Simulation summary

With LAK, we obtain for hexagonal Li<sub>3</sub>P a magnetic moment per formula unit of 0.00 μB. Calculations on Fe<sub>3</sub>Ta<sub>2</sub>Mo<sub>2</sub>O<sub>12</sub> in P1 with r2SCAN+U yield a net magnetic moment of 8.00 μB per formula unit. Calculations on Cr2Se3 in R-3c with TASK yield a magnetic moment of 6.0 μB per formula unit. With r2SCAN+rVV10, we obtain for ErCoSi<sub>2</sub> in Cmcm (remark: 4f moments left out) a magnetic moment of 0.00 μB per formula unit. With r2SCAN+rVV10, we obtain for Mg2Ga2S5 in P-3m1 a net magnetic moment per f.u. of 0.00 Bohr magnetons. With r2SCAN+D4, we obtain for Si<sub>2</sub>NCl<sub>7</sub> in P1 a net magnetic moment of 0.00 μB per formula unit. Calculations on BaSrZrRuO<sub>6</sub> in Cm with PBE (remark: another spin order may be lower) yield a magnetic moment of 2.00 μB per formula unit. With r2SCAN, we obtain for Pd<sub>2</sub>S in Pnma a net magnetic moment of 0.00 μB/formula unit.